First-principles data

Crystal	Space group	Functional	Remark	Result
Ca₃(SO₄)₃·2H₂O	C2	r²SCAN	-	unit cell volume 528.0 Å³; number of atoms in the cell 48
Hf₂Mo₃Al₄	Fmmm	r²SCAN	-	unit-cell volume (Z = 4) 623.9 Å³
ThGe	P6₃/mmc	r²SCAN	-	cell volume (36 atoms) 1024 Å³
CaBr₂	R3̄m	r²SCAN+D3(BJ)	-	unit cell volume (hexagonal axes, 9 atoms) 291.2 Å³
SrO₄	C2/c	MACE-MPA-0 (machine-learned potential)	doubtful: it relaxed to a cell whose proportions differ from the given one's by over 8%	unit cell volume 259.6 Å³; number of atoms in the cell 20
Cd2NpI8	C2/m	r²SCAN+rVV10	-	unit cell volume 921.4 Å³; number of atoms in the cell 22
LaYAg2	P4/mmm	r²SCAN	-	unit-cell volume 102.8 Å³; number of atoms in the cell 4
Nb₄RhCu	Cmmm	r²SCAN	-	unit cell volume (Z = 2) 198.4 Å³; volume per atom 16.53 Å³